First-principles data

Au3Hf2Rh (space group P4mm, No. 99) by PET-MAD-S 1.6 (machine-learned potential) -> shear modulus (Hill average) 48.53 GPa, Young's modulus (Hill average) 132.0 GPa, elastic constant C11 178.9 GPa, elastic constant C12 153.3 GPa, elastic constant C13 127.5 GPa, elastic constant C33 247.7 GPa
β-N4Si3 (space group P63/m, No. 176), defect pair of C incorporated on the Si sublattice and a Si vacancy (C_Si–V_Si) by DFT (r2SCAN) (remark: the host may rearrange around C_Si–v_Si(-1); C_Si–v_Si can rearrange into a lower defect) -> transition level above valence band (0/-1) 1.06 eV